compound & symmetry & case & theory & remark & result \\
\hline
C28H28CuN14 & P-1 & - & r2SCAN+rVV10 shifted to the HSE06 gap & - & long-wavelength refractive index 1.74; electronic dielectric constant 3.01; refractive index at a wavelength of 589 nm 1.76; optical birefringence (λ → ∞) 0.134; refractive-index anisotropy at 589 nm 0.145; ν_d 36 \\
monoclinic CsCrP2S7 & C2 & Sb atom occupying a S lattice site (Sb_{S}) (site 4 of 4), 1-in-28 replacement & LDA & doubtful & net spin magnetisation per cell 11 Bohr magnetons; highest spin moment of any atom 3.148 Bohr magnetons \\
triclinic CuC10N4H4S4Cl2 & P-1 & - & r2SCAN+rVV10 & - & first moment of the normalized phonon density of states 785 cm^-1; first-moment Debye temperature 1506 K; width of the widest forbidden frequency range between phonon bands 1580 cm^-1; zero-point energy 146.0 meV atom⁻¹; specific isochoric heat capacity c_v at T = 298 K 0.724 J/(g K) \\
orthorhombic LaNbRh2Bi2 & Pmn21 & - & HSE06 & - & calculated electronic band gap 1.04 eV \\